Simulation summary

At the r2SCAN level, KNaCu2Se2 (P-3m1) shows a volume of the unit cell of 131.5 Å³ and a number of atoms in the cell of 6.
At the r2SCAN level, rock-salt NaF shows a volume of the unit cell of 98.16 Å³ and a number of formula units Z of 4.
According to revPBE, TiSiO4 (I-4) has a volume of the unit cell of 253.2 Å³ and a number of atoms in the cell of 12.
According to PBE, In (Im-3m) has a volume of the unit cell (2 atoms) of 55.62 Å³.
At the PBEsol level, AgSi2Sb2As (Cc) shows a volume of the unit cell (24 atoms) of 621.0 Å³ and a volume per atom of 25.87 Å³.
According to PBE, SrMnSb2 (Pnma) has a volume of the unit cell of 449.6 Å³ and a number of atoms in the cell of 16.
According to r2SCAN, PtCdIn (P4_2/mmc) has a volume of the unit cell (6 atoms) of 130.7 Å³.
At the r2SCAN level, VTiSn2C4 (P3m1) shows a volume of the unit cell (Z = 1) of 113.5 Å³.